DFT results

Within PET-OMAD-S (machine-learned potential), Ba2NBr (C2/m, no. 12) is found to have a mean linear thermal expansion coefficient at 300 K of 14.33 10⁻⁶/K, a mean Grüneisen parameter at 300 K of 1.158, a heat capacity at constant pressure at 300 K of 97.76 J/(mol K) and an entropy at 298.15 K of 177.32 J/(mol K). InAlP2 (P3m1, no. 156) was studied in PET-OMAD-S (machine-learned potential), where its lowest optical phonon at the zone centre (negative if imaginary) equals 69.61 cm⁻¹, its mean linear thermal expansion coefficient at 300 K equals 3.263 10⁻⁶/K, its thermal expansion coefficient across the c axis at 300 K equals 4.334 10⁻⁶/K, its thermal expansion coefficient along the c axis at 300 K equals 1.121 10⁻⁶/K, its mean Grüneisen parameter at 300 K equals 0.453 and its heat capacity at constant pressure at 300 K equals 87.20 J/(mol K).